Computed values

Compound & Space group & Case & Functional & Remark & Result \\
\hline
BiIrTi6 & Pm-3, No. 200 & at 6 GPa & PBEsol+DMFT & - & electronic heat capacity coefficient γ 26.864 mJ/(mol K²) \\
Si0.93Mg0.07O0.96N0.64 glass & - & - & r2SCAN+rVV10 & a learned potential made the glass & vibrational entropy at 300 K 1.47 k_B per atom; zero-point energy 106 meV/atom \\
MnNi5Ga2 & I4/mmm & - & r2SCAN & - & energy above hull 72 meV/atom; cohesive energy 4.28 eV/atom; states at Fermi level 0.63 per eV per atom; unenhanced Sommerfeld coefficient 11.92 mJ/(mol K²); density 8.74 g/cm³ \\
Te46As30Ge24 glass & - & - & r2SCAN+rVV10 & a learned potential made the glass & vibrational entropy at 300 K 5.30 k_B per atom; zero-point energy 23.1 meV/atom \\
Al4Co3Zn & P4/mmm, No. 123 & - & r2SCAN & - & energy above hull 44 meV/atom; cohesive energy 4.14 eV/atom; states at Fermi level 0.22 per eV per atom; unenhanced Sommerfeld coefficient 4.16 mJ/(mol K²); density 5.94 g/cm³ \\
VMoFe & P4/nmm & on the lattice of VCrFe & PBEsol+DMFT & - & electronic heat capacity coefficient γ 26.004 mJ/(mol K²) \\
Hf6NiSi2 & P-62m, No. 189 & - & r2SCAN & - & energy above hull 68 meV/atom; cohesive energy 6.37 eV/atom; states at Fermi level 0.70 per eV per atom; unenhanced Sommerfeld coefficient 14.76 mJ/(mol K²); density 11.81 g/cm³; formation energy with spin-orbit coupling -0.575 eV/atom \\
MoRu3 & P-6m2, No. 187 & - & r2SCAN & - & energy above hull 108 meV/atom; cohesive energy 6.07 eV/atom; states at Fermi level 0.97 per eV per atom; unenhanced Sommerfeld coefficient 9.12 mJ/(mol K²); density 11.82 g/cm³ \\
Ca2InN & Cmcm, No. 63 & - & r2SCAN & - & vibrational entropy (50 K) 16.8 J/(mol K); vibrational entropy (100 K) 43.6 J/(mol K); vibrational entropy (200 K) 90.8 J/(mol K); vibrational entropy (298 K) 124.8 J/(mol K); vibrational entropy (600 K) 190.4 J/(mol K); vibrational entropy (1000 K) 240.8 J/(mol K) \\
As2PSe3Y6 & C2/m, No. 12 & - & r2SCAN & - & energy above hull 0.0 meV/atom; cohesive energy 5.46 eV/atom; states at Fermi level 0.33 per eV per atom; unenhanced Sommerfeld coefficient 9.4 mJ/(mol K²); density 5.46 g/cm³ \\
AlMoNiW & F-43m, No. 216 & at the lattice parameters of TaMoNiAl & PBEsol+DMFT & - & electronic heat capacity coefficient γ 9.728 mJ/(mol K²) \\
(101) FeNaP surface & P4/nmm, No. 129 & t_film = 9.8 Å & PBEsol+DMFT & - & electronic heat capacity coefficient γ 13.209 mJ/(mol K²) \\
FMn2O3 & C2, No. 5 & - & r2SCAN+U & - & energy above hull 42 meV/atom; states at Fermi level 0.08 per eV per atom; unenhanced Sommerfeld coefficient 1.14 mJ/(mol K²); density 4.89 g/cm³ \\
CaF6In & Fm-3m, No. 225 & - & r2SCAN & - & energy above hull 191 meV/atom; cohesive energy 4.03 eV/atom; states at Fermi level 1.12 per eV per atom; unenhanced Sommerfeld coefficient 21.12 mJ/(mol K²); density 2.78 g/cm³ \\
La12MgNi5 & Immm, No. 71 & - & r2SCAN & - & energy above hull 5 meV/atom; cohesive energy 4.21 eV/atom; states at Fermi level 0.91 per eV per atom; unenhanced Sommerfeld coefficient 38.5 mJ/(mol K²); density 6.25 g/cm³ \\
IrPdRe6 & P-6m2, No. 187 & - & r2SCAN & - & energy above hull 0.0 meV/atom; cohesive energy 7.22 eV/atom; states at Fermi level 0.51 per eV per atom; unenhanced Sommerfeld coefficient 9.52 mJ/(mol K²); density 20.22 g/cm³; formation energy with spin-orbit coupling -0.141 eV/atom \\
CCo2InRh & P4/mmm, No. 123 & - & PBEsol+DMFT & - & electronic heat capacity coefficient γ 9.655 mJ/(mol K²) \\
AsK3 & P63/mmc, No. 194 & - & PBEsol & - & entropy at 298.15 K 195.88 J/(mol K) \\
cubic CsHgCl3 & Pm-3m & - & r2SCAN+rVV10 & - & energy above hull 7 meV/atom; cohesive energy 2.59 eV/atom; states at Fermi level 0.04 per eV per atom; unenhanced Sommerfeld coefficient 0.45 mJ/(mol K²); density 4.96 g/cm³; formation energy with spin-orbit coupling -1.489 eV/atom \\
La5MgCu4 & P4/mmm & - & r2SCAN & - & energy above hull 48 meV/atom; cohesive energy 3.80 eV/atom; states at Fermi level 0.84 per eV per atom; unenhanced Sommerfeld coefficient 19.9 mJ/(mol K²); density 6.29 g/cm³ \\
ScTiZr14 & Amm2, No. 38 & - & r2SCAN & - & energy above hull 76 meV/atom; cohesive energy 5.46 eV/atom; states at Fermi level 1.18 per eV per atom; unenhanced Sommerfeld coefficient 44.5 mJ/(mol K²); density 6.16 g/cm³ \\
Co8NbW3 & P-4m2, No. 115 & - & PBEsol+DMFT & - & electronic heat capacity coefficient γ 73.86 mJ/(mol K²) \\
MoTa7 & C2/m, No. 12 & - & r2SCAN & - & energy above hull 16 meV/atom; cohesive energy 7.72 eV/atom; states at Fermi level 1.01 per eV per atom; unenhanced Sommerfeld coefficient 19.12 mJ/(mol K²); density 15.97 g/cm³; formation energy with spin-orbit coupling -0.054 eV/atom \\
Se42Ge34Ga24 glass & - & - & r2SCAN+rVV10 & a learned potential made the glass & vibrational entropy at 300 K 4.50 k_B per atom; zero-point energy 28.7 meV/atom \\